DFT results

When P-3m1 PtSe2(0001) on Pnma SrV2O6(100) is calculated with r2SCAN+rVV10 (remark: this method failed a lab check: work of separation), the interfacial work of separation is 0.18 J/m².